DFT results

r2SCAN gives CaMgAuGa [C2/m] a ρλ along the worst axis of 21.8 ×10⁻¹⁶ Ω m².
r2SCAN predicts that CaIrGeSi₂ [I4mm, #107] has a ρλ along the worst axis of 18.7 ×10⁻¹⁶ Ω m².
r²SCAN+rVV10 gives La₄Ni₃Bi₈ [P4̄m2, #115] a ρλ along the worst axis of 195 ×10⁻¹⁶ Ω m².
r2SCAN predicts that SrCoNi [Imma, #74] has a ρλ along the worst axis of 22.1 ×10⁻¹⁶ Ω m² and a spin polarization of the current of 20 %.
r2SCAN predicts that MgZr6Sb2 [P-62m] has a ρλ along the worst axis of 40.2 ×10⁻¹⁶ Ω m².
r2SCAN gives Pd5CuGe [C2/c] a ρλ along the worst axis of 21.7 ×10⁻¹⁶ Ω m².
r2SCAN gives LaRhCu₂ [Pmmn, #59] a ρλ along the worst axis of 16.5 ×10⁻¹⁶ Ω m².
r2SCAN predicts that FeRhIr₆ [P4/mmm, #123] has a ρλ along the worst axis of 9.55 ×10⁻¹⁶ Ω m².
r²SCAN+rVV10 gives La₄Bi₃As [Cmmm, #65] a ρλ along the worst axis of 264 ×10⁻¹⁶ Ω m².
r2SCAN predicts that MgIn₂Ga₉ [P4/mmm, #123] has a ρλ along the worst axis of 11.3 ×10⁻¹⁶ Ω m².
r2SCAN gives rhombohedral Cu₉S₅ a ρλ along the worst axis of 75.5 ×10⁻¹⁶ Ω m².
r2SCAN predicts that La₂ScHfPt₂ [Ibam, #72] has a ρλ along the worst axis of 17.4 ×10⁻¹⁶ Ω m².
r2SCAN gives CaZn₁₇Al [R3m, #160] a ρλ along the worst axis of 15.7 ×10⁻¹⁶ Ω m².
r2SCAN gives La₅Pt₂Sb [I4/mcm, #140] a ρλ along the worst axis of 44.6 ×10⁻¹⁶ Ω m² and a spin polarization of the current of 9 %.
r2SCAN gives La₂AlGe₂ [C2/c, #15] a ρλ along the worst axis of 50.8 ×10⁻¹⁶ Ω m² and a spin polarization of the current of -21 %.
r2SCAN predicts that YPd₅Sn₂ [Immm, #71] has a ρλ along the worst axis of 29.4 ×10⁻¹⁶ Ω m².